DFT results

Task: estimate the r²SCAN result for Ru₃Sb₂Ti₂ [R3m, #160].
Answer: cell volume (hexagonal axes, 21 atoms) 352.6 Å³

Task: estimate the r2SCAN+rVV10 result for In15GaN16 [I-43m].
Answer: conventional cell volume 972.8 Å³ and number of formula units Z 2

Q: What does PBE+D3 give for ordered Hg₀.₂₅Zn₀.₇₅Te [P3m1, #156]?
A: The unit cell volume (8 atoms) is 244.0 Å³ and the volume per atom is 30.51 Å³.

Task: estimate the WC result for ordered PbS₀.₇₅Se₀.₁₂₅Te₀.₁₂₅ [R3̄m, #166].
Answer: volume of the conventional unit cell (hexagonal axes) 1315 Å³, number of atoms in the cell 48 and volume per atom 27.39 Å³